DFT results

Calculations on Ca₂PdZn₃Ge₄ in P-4m2, No. 115 with DFT (r2SCAN) yield a unit cell volume (10 atoms) of 189.8 Å³ and a volume per atom of 18.98 Å³.
Calculations on MgSn6O12 in R-3 with DFT (r2SCAN) yield a cell volume (hexagonal axes) of 709.1 Å³ and a number of formula units Z of 3.
With DFT-PBEsol, we obtain for TiMnO₄ in P2₁/c, No. 14 a volume of the conventional unit cell of 116.6 Å³ and a number of atoms in the cell of 12.
Calculations on Mg₅S₃Se₂ in Cm, No. 8 with DFT-PBEsol yield a unit-cell volume of 478.5 Å³ and a number of formula units Z of 2.
Calculations on Sc6NiGa5 in Cmmm with PET-OMat-S (machine-learned potential) yield a unit cell volume (Z = 2) of 442.7 Å³.
With DFT-PBEsol, we obtain for VN in P6₃mc, No. 186 a unit-cell volume of 41.55 Å³ and a number of atoms in the cell of 4.
Calculations on Sc₂TaNb₂₀S₄₀ in P-1, No. 2 with DFT (LDA) yield a cell volume (Z = 1) of 1143 Å³ and a volume per atom of 18.15 Å³.
With r²SCAN+U, we obtain for BaFe₂TiO₆ in Cm, No. 8 a unit cell volume (Z = 16) of 1902 Å³.
With DFT (LDA), we obtain for TiSi in Cmmm a unit cell volume (Z = 2) of 55.14 Å³ and a volume per atom of 13.78 Å³.
Calculations on La3SnN2 in I4/mmm with PET-OMAD-S (machine-learned potential) yield a volume of the unit cell of 289.9 Å³ and a number of atoms in the cell of 12.
With RPBE, we obtain for monoclinic Cu2GeS3 in Cc a conventional cell volume (Z = 4) of 470.6 Å³ and a volume per atom of 19.61 Å³.
Calculations on YNi₄Cu₈ in I4/mmm, No. 139 with DFT (r2SCAN) yield a cell volume (Z = 2) of 323.4 Å³.
With RPBE, we obtain for paraguanajuatite (Bi₂Se₃) (remark: it relaxed far from the starting structure) a unit cell volume (hexagonal axes, Z = 3) of 562.2 Å³ and a volume per atom of 37.48 Å³.
Calculations on BaNb₆S₈ in P-3, No. 147 with r²SCAN+rVV10 yield a volume of the unit cell (15 atoms) of 274.6 Å³.
With PET-OMat-S (machine-learned potential), we obtain for Si₃Ge₃N₈ in Pm, No. 6 a cell volume of 162.7 Å³ and a number of formula units Z of 1.
Calculations on La₈InGa₇O₂₄ in P-1, No. 2 with hybrid DFT (HSE06) yield a unit-cell volume of 484.0 Å³ and a number of formula units Z of 1.
With DFT-PBEsol, we obtain for NdCuP2 in I-4m2 a unit-cell volume of 141.9 Å³, a number of atoms in the cell of 8 and a volume per atom of 17.73 Å³.
With hybrid DFT (HSE06), we obtain for Lu3Ga5O12 in Ia-3d a unit cell volume of 1811 Å³ and a number of formula units Z of 8.
Calculations on Pd₃TlPbS₂ in R-3m, No. 166 with DFT (r2SCAN) yield a unit-cell volume (hexagonal axes, Z = 3) of 430.1 Å³.
Calculations on FeSb₂O₆ in P4₂/mnm, No. 136 with hybrid DFT (HSE06) yield a cell volume V (18 atoms) of 204.7 Å³ and a volume per atom of 11.37 Å³.
Calculations on Tl₂Sr(CO₃)₂ in R-3m, No. 166 with DFT (r2SCAN) yield a cell volume (hexagonal axes) of 526.7 Å³, a number of formula units Z of 3 and a volume per atom of 15.96 Å³.
Calculations on Sc₅Sn₄O₈F₇ in P1, No. 1 with r²SCAN+rVV10 yield a volume of the unit cell (Z = 1) of 350.9 Å³.
With hybrid DFT (HSE06), we obtain for Cu₃SbSe₄ in I-42m, No. 121 a cell volume (Z = 2) of 367.0 Å³.
Calculations on PrFeB4 in Pbam with DFT (r2SCAN) yield a volume of the conventional unit cell (Z = 4) of 253.4 Å³.
With r²SCAN+D3(BJ)-ATM, we obtain for Lu₂Hf₂O₇ pyrochlore a conventional cell volume (88 atoms) of 1107 Å³.
Calculations on Pb₃Zr₂O₇ in I4/mmm, No. 139 with DFT-PBEsol yield a volume of the conventional unit cell (24 atoms) of 361.3 Å³.
Calculations on GeSi₅ in P3m1, No. 156 with DFT (r2SCAN) yield a conventional cell volume (6 atoms) of 123.0 Å³.
Calculations on Cs₂Rb₂KSb₂As₂ in C2/m, No. 12 with r²SCAN+rVV10 yield a unit-cell volume (18 atoms) of 712.4 Å³.
Calculations on B6P5N in P31m with DFT-PBEsol yield a cell volume V (Z = 1) of 125.8 Å³.
With r²SCAN+D3(BJ), we obtain for Hf₂NbTe₆ in C2/m, No. 12 a unit cell volume (Z = 2) of 539.6 Å³.
Calculations on orthorhombic LiGaSe₂ with r²SCAN0 yield a unit-cell volume of 370.2 Å³ and a number of atoms in the cell of 16.
Calculations on HfO₃ in Cmcm, No. 63 with MACE-MPA-0+D3(BJ) (machine-learned potential) yield a cell volume V (Z = 4) of 201.8 Å³ and a volume per atom of 12.62 Å³.